Formula & Symmetry & Case & Theory & Remark & Result \\
\hline
cubic RhPSe & P2$_{1}$3 & - & r²SCAN & signs depend on the cell's orientation & e$_{14}$ component of the piezoelectric stress tensor 0.16 C/m² \\
monoclinic Al$_{4}$SiO$_{8}$ & C2/m & temperature: 300 & r²SCAN & - & lattice thermal conductivity along the most conductive direction at 300 K (BTE, r2SCAN) 41.38 W/(m·K); isotope-pure κ$_{ph}$ at T = 300 K, averaged over directions (BTE, r2SCAN) 27.80 W/(m·K); four-phonon scattering fraction for heat-carrying modes at 300 K from the Boltzmann transport equation with r2SCAN 3.6 %; Λ$_{50}$ at 300 K (phonon BTE, r2SCAN) 50.3 nm; a-axis lattice thermal conductivity at 300 K (r2SCAN, phonon BTE) 17.14 W/(m·K); κ$_{lat}$,b (300 K, BTE, r2SCAN) 41.38 W/(m·K) \\
triclinic AgMgBO$_{3}$ & P$\bar{1}$ & - & GGA-PBEsol & - & Hill shear modulus 37.03 GPa; Young's modulus (Voigt–Reuss–Hill average) 100.6 GPa; polycrystalline Poisson's ratio ν (Hill average) 0.358; longitudinal sound speed in the polycrystalline material 5.894 km/s; transverse sound velocity v$_{t}$ of the polycrystalline aggregate 2.769 km/s \\
rhombohedral EuNi$_{6}$S$_{8}$ & R$\bar{3}$ & - & r²SCAN & - & stiffness matrix element C$_{11}$ 92.8 GPa; stiffness matrix element C$_{12}$ 42.3 GPa; stiffness matrix element C$_{13}$ 42.5 GPa; stiffness matrix element C$_{33}$ 146 GPa; stiffness matrix element C$_{44}$ 27.7 GPa; stiffness matrix element C$_{14}$ 7.0 GPa \\
BaLaAlTe4 & P21/m & (011) facet, outermost layer Te, subsurface Ba, Te and Te, from the bulk band edges & r2SCAN+rVV10 & - & surface ionization potential (IP) 4.4 eV \\
hexagonal SrYSi$_{4}$N$_{7}$ & P6$_{3}$mc & - & r²SCAN & - & energy above the hull (EAH) 0.0 meV atom⁻¹; energy of cohesion 5.94 eV/atom; crystal density 4.18 g cm⁻³ \\
orthorhombic Rh$_{3}$Be$_{5}$ & Cmmm & - & r²SCAN & - & worst-axis ρ$_{0λ}$ 27.3 ×10⁻¹⁶ Ω m² \\
trigonal NaLaNiCuAs$_{2}$ & P3m1 & superlattice with 1/1 periodicity & r²SCAN & - & Debye temperature (elastic) 286.1 K \\
monoclinic Gd$_{8}$Sn$_{3}$O$_{8}$ & C2/m & - & r²SCAN & - & DOS at the Fermi level (SOC included) 0.06 per eV per atom \\
monoclinic Cs$_{3}$Ce$_{2}$AgSe$_{6}$ & C2/m & - & r2SCAN+rVV10 & - & energy above the hull (EAH) 77 meV atom⁻¹; energy of cohesion 4.06 eV/atom; crystal density 5.38 g cm⁻³ \\
cubic BAs & F$\bar{4}$3m & Be$_\text{B}$–Si$_\text{As}$ center & HSE & - & spin magnetic moment in the 0 charge state 0 μB; spin magnetic moment in the -1 charge state 1 μB; spin magnetic moment in the -2 charge state 0 μB \\
tetragonal tantalum tetratelluride (100) grown on orthorhombic calcium scandate (001) & - & - & r2SCAN+rVV10 & this method failed a lab check: work of separation & work of separation per unit area 0.57 J/m^2 \\
tetragonal K$_{2}$MgH$_{4}$(001)/cubic barium stannate (100) heterojunction, coincidence cell 3 & - & - & r2SCAN+rVV10 with HSE06 band edges & - & valence band discontinuity ΔE$_{v}$ (positive if higher in the film) -0.424 eV; conduction band discontinuity ΔE$_{c}$ (positive if higher in the film) 1.60 eV \\
trigonal Hg$_{3}$Zn$_{5}$S$_{5}$Se$_{3}$ & P3m1 & point defect Br$_\text{Se}$ (next to 4 Hg), sublattice concentration 1/9 & r²SCAN & - & unit-cell parameter a 3.977 angstrom; lattice constant c 27.09 angstrom; ⟨d$_{NN}$⟩ (dopant site, 4-fold coordination) 2.971 angstrom; volume change per atom 0.907 % \\
Pb3Te2At2 & C2/m & - & HSE & - & computed electronic band gap 1.5 eV \\
TaPd3 on AlN(0001) & - & - & r2SCAN with HSE06 band edges & this method failed its lab check & electron injection barrier 2.98 eV; hole injection barrier 2.63 eV \\
rhombohedral Ca$_{3}$Y$_{5}$S$_{8}$ & R$\bar{3}$m & - & r²SCAN & - & 4d-projected electron count per Y site in the occupied bands 2.2; 3p-projected electron count per S site in the occupied bands 4.9; S 3p-band center vs. E$_{F}$ (occupied states) -5.23 eV \\
indium triphosphide–gallium arsenide (100) interface & - & - & r2SCAN with HSE06 band edges & this method failed its lab check & electron injection barrier 0.10 eV; hole injection barrier 1.13 eV \\
TiMnCu4In2 & P4/mmm & - & r²SCAN & - & colour parameter L* 74; CIELAB a* 0.00; b* coordinate in CIELAB colour space -1; C* (CIELAB color) 1 \\
monoclinic CrSbS$_{2}$ & Pc & 121Sb Mössbauer spectroscopy & r2SCAN+rVV10 & - & Sb Mössbauer isomer shift with respect to InSb -4.57 mm/s; Sb Mössbauer quadrupole coupling constant e²qQ -15.03 mm/s; electric field gradient (EFG) V$_{zz}$ at antimony nuclei 34.3 ×10²¹ V/m²; electric field gradient asymmetry η at the antimony nucleus 0.11 \\
monoclinic La$_{4}$Bi$_{3}$N$_{2}$ & C2/m & - & r2SCAN+rVV10 & metallic, and in good metals electrons carry most of the heat & Pugh's ratio B/G 1.77; longitudinal sound velocity 2.78 km/s; shear wave velocity 1.58 km/s; mean sound speed 1.75 km/s; θ$_{Debye}$ 167 K; minimum lattice thermal conductivity 0.34 W/(m·K) \\
trigonal La$_{6}$Co$_{2}$Rh & P$\bar{3}$1m & - & r2SCAN+rVV10 & - & electric field gradient asymmetry η at the rhodium nucleus 0.00 \\
Ga substituting for Ge at the NiGe(212)/Ge(001) interface & - & 1.55×10¹⁴/cm² & HSE & a coarse k-mesh; an idealized interface; the same calculation in r2SCAN failed its lab check & ΔΦ$_{Bn}$ (doped − undoped) 0.02 eV \\
YCu2Sn2 & P4/nmm & +2% biaxial strain in the (001) plane, other dimensions held & r2SCAN+D3(BJ)-ATM & doubtful & density of states within about 0.2 eV of the Fermi energy 0.303 states/eV per atom \\